DFT results

1. NbO₄Pb₂ [I4/mmm]: rev-vdW-DF2 unit cell volume 213.3 Å³, number of formula units Z 2
2. NbGe₂ (niobium digermanide) [Fddd]: SOGGA unit cell volume (24 atoms) 378.0 Å³